[r²SCAN] Ba3IrIn3 (space group C2/m): plasma energy ħω_p = 2.53 eV, rms Fermi velocity ⟨v_F²⟩^(1/2) = 3.82 ×10⁵ m/s, bulk resistivity × electron mean free path = 31.0 ×10⁻¹⁶ Ω m², plasma frequency along the direction where it is lowest = 1.45 eV, maximum plasma frequency = 3.67 eV, figure of merit ρλ along the optimal transport axis = 15.5 ×10⁻¹⁶ Ω m²
[r²SCAN] NbPd₈ (space group I4/mmm): volume-normalized absorption cross section of a small nanosphere in water (400–700 nm) = 9.6 μm²/μm³, volume-normalized absorption cross section of a small nanosphere in water (700–1350 nm) = 3.6 μm²/μm³
[HSE] Sr2YbCu2O4Cl2 (space group I4/mmm): calculated electronic band gap = 0.00 eV
[r2SCAN+U and HSE06] BiNiTaO₆ (space group P4₂nm): elastic stiffness constant C11 = 220 GPa, elastic stiffness constant C12 = 149 GPa, elastic stiffness constant C13 = 129 GPa, elastic stiffness constant C33 = 361 GPa, elastic stiffness constant C44 = 73.7 GPa, elastic stiffness constant C66 = 170 GPa
[r2SCAN+rVV10] hexagonal Hf(101̄0)/tetragonal PtS(110): shortest interatomic distance across the interface = 2.54 Å, interface dipole Δ = -1.34 eV
[r²SCAN] ThCoGa (space group P6̄2m): thorium 6d density of states at the Fermi energy per eV per thorium atom = 0.53, thorium 5f density of states at the Fermi energy per eV per thorium atom = 0.24, cobalt 3d density of states at the Fermi energy per eV per cobalt atom = 0.65, gallium 4s density of states at the Fermi energy per eV per gallium atom = 0.036, gallium 4p density of states at the Fermi energy per eV per gallium atom = 0.38
[HISS] beta-UCdO₄, uniaxial strain ∥ [001]: +1.6%: calculated electronic band gap = 4.66 eV
[r²SCAN] Sr₂Cu₂ZnO₂Se₂ (space group I4/mmm), substitutional As impurity at the Se site, doped with 10% arsenic: lattice constant a = 4.052 Å, c = 18.45 Å, mean distance between the dopant and its 4 nearest neighbours = 2.410 Å, relative change in volume per atom = 0.142 %